Simulation summary

When K2PdH2F8 (space group P21/c) is calculated with r²SCAN, the volume is 13.9 Å³ per atom. When K2Sr8Te9 (space group P2/m) is calculated with vdW-DF-cx, the volume is 39.4 Å³ per atom. We ran r²SCAN on Ra2LuNpO6 (space group Fm-3m) and found that its volume is 16.6 Å³ per atom. We ran DFT-LDA on Rb2TeF4Br2 (space group I4/mmm) and found that its volume is 25.6 Å³ per atom. When Mg4PtPdGe2 (space group P-6m2) is calculated with r²SCAN, the volume is 17.6 Å³ per atom. When MgTi2Pd3 (space group P4/mmm) is calculated with EAM (force field) (remark: doubtful: it relaxed to a cell whose proportions differ from the given one's by over 8%), the volume is 17.1 Å³ per atom. We ran r²SCAN on a randomly substituted solid solution of Mn0.75Ta0.25B2 (space group P6/mmm) and found that its volume is 8.4 Å³ per atom. When Na2PdH2 (space group I4/mmm) is calculated with r²SCAN, the volume is 14.1 Å³ per atom.